Crystal  Space group  Functional  Remark  Formation enthalpy [eV atom⁻¹]
MgZn2As2  P-3m1  TM  doubtful: the cell isn't fully relaxed  -0.31
In2Al2As3Bi  #160  MS1  -  -0.28
AlLu4SiNO8  #14  DFT (LDA)  doubtful: it includes the strain energy of another functional's geometry  -3.50
TaSc2  #12  DFT (r2SCAN)  -  0.12
Al2AuCo2IrMn2  #74  DFT-PBEsol  -  -0.29
Zr6Nb3C2N7  R-3m  DFT (r2SCAN)  -  -1.57
Rh4ZrMg2Ge  #123  hybrid DFT (HSE06)  -  -0.94
ZrULiS4  #74  DFT (r2SCAN)  -  -1.80
AuK3H4  #59  DFT (r2SCAN)  -  -0.27
Cd3Co2La4  #10  DFT (r2SCAN)  -  -0.23
NbTlBa2O6  #12  DFT-PBEsol  -  -2.45
Bi2Ba2O7  #74  MS-B86bl  doubtful: it includes the strain energy of another functional's geometry  -1.55
Hg2Cd5STe6  #8  DFT (r2SCAN)  -  -0.47
CsIBr  #8  MS1  doubtful: it includes the strain energy of another functional's geometry  -1.30
Ag2KSbS4  #121  vdW-DF-cx  -  -0.37
Zn16AuY2  #160  DFT (r2SCAN)  -  -0.31